Formula, Symmetry, Functional, "ωLO,max [cm-1]"
Ca4LiB3N6, #229, DFT-r2SCAN, 1795
AgPS3, #12, DFT-r2SCAN, 636
SiO2, #20, DFT-r2SCAN, 1284
TiBaTeO6, #149, DFT-r2SCAN, 723
SnAgYS4, #74, DFT-r2SCAN, 330
GaCa2GeN, #11, DFT-r2SCAN, 697
FeCN2, #194, r2SCAN+U and HSE06, 2227
AlCoMnTa, #216, DFT-r2SCAN, 382
VNbCa2O6, #2, r2SCAN+U and HSE06, 799
YTaP2O12S, #9, DFT-r2SCAN, 1335
double perovskite YSr2SbO6, -, DFT-r2SCAN, 719
V5Rb3O14, #157, DFT-r2SCAN, 1055
GaLiCl4, #14, DFT-r2SCAN, 417
InMg2AgSe4, #8, r2SCAN and r2SCAN+rVV10, 330
V3TlO8, #11, DFT-r2SCAN, 1059
Ba4TeSeS2, #10, r2SCAN and r2SCAN+rVV10, 231
Al2GeTe, #122, r2SCAN and r2SCAN+rVV10, 404
HfPtSn, F-43m, DFT-r2SCAN, 187
BaS3, P21212, r2SCAN and r2SCAN+rVV10, 463